| Formula | Symmetry | Functional | Largest shear thickness coupling k2 [%] | Largest clamped film e31f [C/m²] | Largest harvesting figure [GPa] |
|---|---|---|---|---|---|
| Zn2SiTe4 | I-42m | r2SCAN+rVV10 and r2SCAN | 0.2 | 0.07 | 0.06 |
| VIn2O5 | Pna21 | PBEsol+U | 0.2 | 0.27 | 0.4 |
| MnMg5Sb4 | P3m1 | r2SCAN+rVV10 and PBEsol+U | 0.3 | 0.18 | 0.14 |
| BiNiGd | F-43m | r2SCAN and HSE06 | 0.5 | 0.24 | 0.32 |
| MnCrV4O12 | P1 | PBEsol+U | 4.8 | 0.64 | 3.4 |
| HfBa5N4F2 | Amm2 | r²SCAN | 13.9 | 0.80 | 4.2 |
| TaGaZn2N4 | Pmn21 | r²SCAN | 2.4 | 0.62 | 3.4 |
| GaFeLa3S7 | P63 | r2SCAN and HSE06 | 20.1 | 1.47 | 9.3 |
| CdMg2TeSe2 | Cmc21 | r2SCAN+rVV10 and r2SCAN | 3.4 | 0.30 | 1.3 |
| Al3Sr3Ge2SbO14 | P321 | r²SCAN | 4.5 | 0.61 | 4.3 |